Task: estimate the r2SCAN meta-GGA result for Y2RuGe [P2_1/m, no. 11].
Answer: ε2^inter(3 eV) 13 and ε2^inter(5 eV) 7.4

Q: What does r2SCAN meta-GGA give for Hf3Rh2Si3 [Cmcm, no. 63]?
A: The ε2^inter(3 eV) is 14 and the ε2^inter(5 eV) is 10.

Task: estimate the r2SCAN meta-GGA result for LaRuIn4 [Pmma, no. 51].
Answer: ε2^inter(3 eV) 17 and ε2^inter(5 eV) 9.5

Task: estimate the r2SCAN meta-GGA result for MgHfIn2 [P4/mmm].
Answer: ε2^inter(3 eV) 17 and ε2^inter(5 eV) 11

Task: estimate the r2SCAN meta-GGA result for Ca3Ni7Zn2 [R-3m].
Answer: ε2^inter(3 eV) 8.1 and ε2^inter(5 eV) 4.9

Task: estimate the r2SCAN meta-GGA result for Sr2IrSnN [P4/mmm, no. 123].
Answer: ε2^inter(0.5 eV) 78, ε2^inter(0.75 eV) 59, ε2^inter(1 eV) 33, ε2^inter(1.25 eV) 18, ε2^inter(1.5 eV) 10 and ε2^inter(2 eV) 3.9

Q: What does r2SCAN meta-GGA give for Ca2Pd3Ga4 [Cmce, no. 64]?
A: The ε2^inter(0.5 eV) is 98, the ε2^inter(0.75 eV) is 61, the ε2^inter(1 eV) is 47, the ε2^inter(1.25 eV) is 28, the ε2^inter(1.5 eV) is 20 and the ε2^inter(2 eV) is 12.

Q: What does r2SCAN meta-GGA give for Sc5Mg2Rh2In [P4/mbm]?
A: The ε2^inter(0.5 eV) is 92, the ε2^inter(0.75 eV) is 47, the ε2^inter(1 eV) is 31, the ε2^inter(1.25 eV) is 23, the ε2^inter(1.5 eV) is 17 and the ε2^inter(2 eV) is 15.

Task: estimate the r2SCAN+U result for Sr4Ti3TaO12 [Im-3m].
Answer: ε2^inter(0.5 eV) 0.36, ε2^inter(0.75 eV) 0.09, ε2^inter(1 eV) 0.06, ε2^inter(1.25 eV) 0.02, ε2^inter(1.5 eV) 0.01 and ε2^inter(2 eV) 0.00

Task: estimate the r2SCAN meta-GGA result for Y3Pd3Ga2 [Cmcm].
Answer: ε2^inter(0.5 eV) 93, ε2^inter(0.75 eV) 53, ε2^inter(1 eV) 42, ε2^inter(1.25 eV) 33, ε2^inter(1.5 eV) 25 and ε2^inter(2 eV) 13

Q: What does r2SCAN meta-GGA give for Dy3Pt2Ga9 [Immm]?
A: The ε2^inter(0.5 eV) is 33, the ε2^inter(0.75 eV) is 29, the ε2^inter(1 eV) is 33, the ε2^inter(1.25 eV) is 31, the ε2^inter(1.5 eV) is 29 and the ε2^inter(2 eV) is 24.

Q: What does r2SCAN meta-GGA give for Sc2Pd2Au [C2/c, no. 15]?
A: The ε2^inter(3 eV) is 12 and the ε2^inter(5 eV) is 8.3.

Task: estimate the r2SCAN meta-GGA result for ZnGaAl14 [Amm2].
Answer: ε2^inter(0.5 eV) 186, ε2^inter(0.75 eV) 178, ε2^inter(1 eV) 84, ε2^inter(1.25 eV) 68, ε2^inter(1.5 eV) 50 and ε2^inter(2 eV) 20

Q: What does r2SCAN meta-GGA give for Sc2Ir2Zn [C2/c, no. 15]?
A: The ε2^inter(0.5 eV) is 51, the ε2^inter(0.75 eV) is 38, the ε2^inter(1 eV) is 30, the ε2^inter(1.25 eV) is 25, the ε2^inter(1.5 eV) is 24 and the ε2^inter(2 eV) is 21.

Task: estimate the r2SCAN meta-GGA result for ScNiSi3 [Cmmm, no. 65].
Answer: ε2^inter(3 eV) 18 and ε2^inter(5 eV) 12

Task: estimate the r2SCAN meta-GGA result for Sc2SiP [Cmcm, no. 63].
Answer: ε2^inter(0.5 eV) 18, ε2^inter(0.75 eV) 15, ε2^inter(1 eV) 14, ε2^inter(1.25 eV) 15, ε2^inter(1.5 eV) 15 and ε2^inter(2 eV) 13